First-principles data

When tetragonal YCoC (space group P4$_{2}$/mmc, #131) is calculated with r2SCAN meta-GGA, the V$_{zz}$(C) is -2.65 ×10²¹ V/m² and the electric field gradient asymmetry η at the carbon nucleus is 0.04.
We ran r2SCAN meta-GGA on monoclinic Na$_{3}$Cd$_{2}$PtO$_{6}$ (space group C2/m, #12) and found that its total DOS at the Fermi energy calculated with SOC is 0.49 per eV per atom.
We ran r2SCAN meta-GGA on trigonal SrCa$_{2}$O$_{3}$ (space group P$\bar{3}$m1, #164) (T/K = 600) and found that its κ$_{lat}$ is 4.3 W/(m K), its κ$_{L}$ (isotopically pure) is 4.3 W/(m K), its lattice thermal conductivity at a crystallite size of 100 nm is 3.4 W/(m K), its lattice thermal diffusivity is 1.6 mm²/s, its isochoric heat capacity per unit volume is 2.68 MJ/(m³ K) and its anharmonic phonon linewidth as a percentage of phonon frequency (weighted by heat capacity) is 5.3.
When n-type carriers in orthorhombic PdPtS$_{2}$ (space group Pmmm, #47) is calculated with HSE06 + spin-orbit coupling, the largest ratio of power factor to scattering time at room temperature is 8.1 ×10¹⁰ W/(m K² s), the largest ratio of power factor to scattering time at 600 K is 25 ×10¹⁰ W/(m K² s) and the largest ratio of power factor to scattering time at 900 K is 46 ×10¹⁰ W/(m K² s).
We ran r2SCAN meta-GGA on tetragonal ZrIrPdGa (space group I$\bar{4}$m2, #119) and found that its V$_{zz}$(Ga) is 2.89 ×10²¹ V/m², its electric field gradient asymmetry η at the gallium nucleus is 0.00, its absolute value of eQV_zz/h at the gallium nucleus is 11.9 MHz and its highest NQR transition frequency for Ga is 5.97 MHz.
When Ag3Cu4 (space group P1) is calculated with r2SCAN meta-GGA, the lattice parameter a is 2.778 Å, the lattice constant b is 5.566 Å and the c-axis lattice parameter is 6.792 Å.
When trigonal Ca$_{3}$Ga$_{3}$Ge$_{2}$SbO$_{14}$ (space group P321, #150) is calculated with GGA-PBEsol, the lowest q = 0 optical phonon frequency ν$_{opt}$ (minus sign if imaginary) is -26.74 1/cm, the mean clamped-ion dielectric constant is 3.606, the polarization-averaged long-wavelength refractive index is 1.899 and the refractive index difference n$_{e}$ − n$_{o}$ is 0.042.
We ran DFT-LDA on PuBi (space group Fm-3m) and found that its volume is 30.3 Å3/atom.
When SrCu2Se2 (space group P-3m1) is calculated with GGA-PBEsol, the volume is 20.3 Å3/atom.
When tetragonal In$_{4}$Sn (space group I4/m, #87) is calculated with r2SCAN+rVV10, the net magnetic moment μ is 0.00 Bohr magnetons per atom.
When K2CdThTe2S2 (space group P2/m) is calculated with HSE06 hybrid DFT (remark: doubtful: it includes the strain energy of another functional's geometry), the ΔE$_{f}$ is -1.35 eV per atom.
We ran HSE06+BSE on Ba2Lu2O5 (space group P4/mmm) (at 8 GPa) and found that its 589 nm refractive index with excitonic contributions included is 2.071.